Simulation summary

Task: estimate the r2SCAN+rVV10 with HSE06 band edges result for the cubic ZnS(110)/rhombohedral LiTaO3(11-20) heterojunction.
Answer: valence-band edge of ZnS above that of LiTaO3 2.27 eV and conduction-band edge of ZnS above that of LiTaO3 0.435 eV

Task: estimate the r2SCAN+D3(BJ) result for Sb on the Se site (Sb_Se) (site 3 of 5) in ordered HfSe1.25Te0.75 (space group P3m1, no. 156) (1 in 15) (remark: doubtful: the average over energy may be far from the value at the Fermi level itself, and can even change the other way).
Answer: DOS within ~0.4 eV of EF 0.193 states/eV per atom

Q: What does G0W0 with spin-orbit coupling give for HgCd7Te8 (space group F-43m)?
A: The calculated energy gap is 1.2 eV.

Task: estimate the DFT-LDA result for Cu2IrZn (space group P4/mmm).
Answer: DOS within ~0.2 eV of EF 0.482 states/eV per atom and mean Fermi velocity ⟨vF⟩ 5.145 10⁵ m/s

Q: What does HISS give for Ba1 F1 Ni1 P1 (space group P4/nmm, no. 129)?
A: The calculated energy gap is 0.0 eV.

Task: estimate the GGA-PBEsol result for lead(IV) oxide (space group Pnnm, no. 58) (at 1.5 GPa) (remark: doubtful: the cell may not be fully relaxed).
Answer: lattice parameter a 4.958 Å, b-axis lattice constant 4.981 Å, average nearest-neighbour interatomic distance 2.161 Å and min. Pb–1NN distance 2.161 Å

Task: estimate the vdW-DF-C09 result for BaCu2InSe3S (space group Cm).
Answer: calculated energy gap 0.0 eV

Q: What does r2SCAN+rVV10 give for F-43m InP(100) on P43212 ZnP2(001)?
A: The work of separation (WoS) is 1.10 J m⁻², the minimum distance across the interface d_min is 2.18 Å and the interfacial dipole shift is 0.656 eV.

Task: estimate the r2SCAN+rVV10 result for Hf1 S1 Se1 (space group P3m1, no. 156).
Answer: rms vibrational amplitude of hafnium along a single axis at T = 0 K 0.034 Å, rms vibrational amplitude of selenium along a single axis at T = 0 K 0.040 Å and rms vibrational amplitude of sulfur along a single axis at T = 0 K 0.049 Å

Task: estimate the r²SCAN result for Al2 F2 O8 P2 Sr1 (space group P2_12_12_1, no. 19).
Answer: me*[100] 0.54 mₑ, b-axis electron effective mass 0.71 mₑ and electron effective mass along c 0.72 mₑ

Q: What does PET-OMAD-S (machine-learned potential) give for Cd3 Nb1 (space group Pm-3m, no. 221)?
A: The K0 is 108 GPa.

Task: estimate the r2SCAN shifted to the HSE06 gap result for LiAc2BiO6 (space group P21/c).
Answer: refractive index at 17° from [001] at a wavelength of 589 nm 2.11, refractive index nb at 589 nm 2.12 and index of refraction at 18° to the a-axis for a wavelength of 589 nm 2.14

Q: What does r2SCAN + spin-orbit coupling give for chalcopyrite GaAlAs2 (space group I-42d)?
A: The r2SCAN gap with SOC is 1.70 eV.

Q: What does r2SCAN+U give for Ba2Mn3(SeO3)6 (space group P21/c)?
A: The energy offset ΔE to the next same-spin valence band is 0.00 eV.

Task: estimate the GGA-PBEsol result for In2 P1 Sn1 (space group P6_3/mmc, no. 194).
Answer: average volume per atom 24 Å3/atom

Q: What does r²SCAN give for Al1 Pb2 Ti5 (space group I4/mcm, no. 140)?
A: The magnetic moment per atom is 0.0 μB/atom.